DFT results

formula & space group & method & result \\
\hline
celestine (SrSO4) & Pnma & PET-OMATPES (a learned potential that was trained on r2SCAN), at its own relaxed structure and not DFT's & unit-cell volume 306.2 Å³; number of formula units Z 4; volume per atom 12.76 Å³ \\
orthorhombic Pt13Co3 & Amm2, #38 & r2SCAN & cell volume V 473.6 Å³; number of formula units Z 2 \\
tetragonal Ni2Pt3Fe & P4/mmm, #123 & PBEsol & unit cell volume (Z = 1) 78.12 Å³ \\
tetragonal MgSnS2 & I-42d, #122 & r2SCAN & conventional cell volume (Z = 4) 439.1 Å³ \\